Simulation summary

compound; symmetry; theory; remark; result; lab value
Ti5Ir4Cu; P4/mmm; r²SCAN; -; "ΔE_hull 88 meV per atom; atomisation energy per atom 6.30 eV per atom; density of states at the Fermi energy 0.99 per eV per atom; bare electronic specific heat coefficient γ 23.2 mJ/(mol K²); calculated density 12.04 g/cm^3; formation energy per atom including spin-orbit coupling -0.717 eV per atom"; -
Ba2MgPd4As3; P-4m2; r²SCAN; -; "ΔE_hull 80 meV per atom; atomisation energy per atom 3.90 eV per atom; density of states at the Fermi energy 0.54 per eV per atom; bare electronic specific heat coefficient γ 12.6 mJ/(mol K²); calculated density 7.43 g/cm^3"; -
GaNiV; P63/mmc, #194; r²SCAN; -; "ΔE_hull 0.0 meV per atom; atomisation energy per atom 4.40 eV per atom; density of states at the Fermi energy 0.57 per eV per atom; bare electronic specific heat coefficient γ 4.02 mJ/(mol K²); calculated density 7.75 g/cm^3"; -
Au8Ag2Mn; C2/m, #12; r²SCAN; -; "ΔE_hull 5 meV per atom; atomisation energy per atom 3.43 eV per atom; density of states at the Fermi energy 0.28 per eV per atom; bare electronic specific heat coefficient γ 7.2 mJ/(mol K²); calculated density 16.13 g/cm^3; formation energy per atom including spin-orbit coupling -0.123 eV per atom"; -
Ag2Rh3O8; C2/m; r²SCAN; -; "ΔE_hull 103 meV per atom; atomisation energy per atom 4.05 eV per atom; density of states at the Fermi energy 0.56 per eV per atom; bare electronic specific heat coefficient γ 17.2 mJ/(mol K²); calculated density 6.67 g/cm^3"; -
MoTa; Pm-3m, #221; r²SCAN; -; "ΔE_hull 0.0 meV per atom; atomisation energy per atom 6.99 eV per atom; density of states at the Fermi energy 0.57 per eV per atom; bare electronic specific heat coefficient γ 2.70 mJ/(mol K²); calculated density 13.83 g/cm^3; formation energy per atom including spin-orbit coupling -0.205 eV per atom"; -
Pd6Sn2Se; P-62m; r²SCAN; -; "ΔE_hull 71 meV per atom; atomisation energy per atom 4.15 eV per atom; density of states at the Fermi energy 0.28 per eV per atom; bare electronic specific heat coefficient γ 5.85 mJ/(mol K²); calculated density 10.55 g/cm^3; formation energy per atom including spin-orbit coupling -0.409 eV per atom"; -
Sn2NdLi; Cmcm, #63; r²SCAN; 4f levels left out; "ΔE_hull 30 meV per atom; density of states at the Fermi energy 0.26 per eV per atom; bare electronic specific heat coefficient γ 2.40 mJ/(mol K²); calculated density 6.64 g/cm^3; formation energy per atom including spin-orbit coupling -0.639 eV per atom"; -
Ir4NiFe3; I4/mmm, #139; r²SCAN; -; "ΔE_hull 28 meV per atom; atomisation energy per atom 6.02 eV per atom; density of states at the Fermi energy 0.54 per eV per atom; bare electronic specific heat coefficient γ 10.24 mJ/(mol K²); calculated density 15.76 g/cm^3; formation energy per atom including spin-orbit coupling -0.132 eV per atom"; -
SnIn2Co; Cmcm, #63; r²SCAN; -; "ΔE_hull 93 meV per atom; atomisation energy per atom 3.11 eV per atom; density of states at the Fermi energy 0.36 per eV per atom; bare electronic specific heat coefficient γ 3.40 mJ/(mol K²); calculated density 7.72 g/cm^3; formation energy per atom including spin-orbit coupling 0.084 eV per atom"; -
titanium (Ti); Cmcm, #63; r²SCAN; -; "ΔE_hull 29 meV per atom; atomisation energy per atom 4.66 eV per atom; density of states at the Fermi energy 0.99 per eV per atom; bare electronic specific heat coefficient γ 2.33 mJ/(mol K²); calculated density 4.61 g/cm^3"; "Ti (P63/mmc): cohesive energy 471 kJ/mol (atomisation enthalpy), Sommerfeld coefficient 3.3 mJ/(mol K²) (normal state); Ti (hexagonal, P63/mmc): density 4.54 g/cm³"
Ni5Pt2Ga2; C2/m; r²SCAN; -; "ΔE_hull 81 meV per atom; atomisation energy per atom 4.74 eV per atom; density of states at the Fermi energy 0.85 per eV per atom; bare electronic specific heat coefficient γ 18.00 mJ/(mol K²); calculated density 12.35 g/cm^3; formation energy per atom including spin-orbit coupling -0.260 eV per atom"; -